Computed values

Experimentally, SnO2 (P42/mnm) has a density of 7 g/cm³ (288 to 298 K). Experimentally, SnO2 (rutile, P42/mnm) has a band gap of 3.7 eV (0 K). At the HSE06 hybrid DFT level, tin dioxide (Imm2, no. 44) shows a theoretical smallest direct gap of 1.49 eV and a ρ_calc of 6.72 g cm⁻³.